Computed values

Formula; Space group; Functional; Unit cell volume (Z = 4) [Å³]
Na2AuBi; Cmcm; BEEF-vdW; 449.6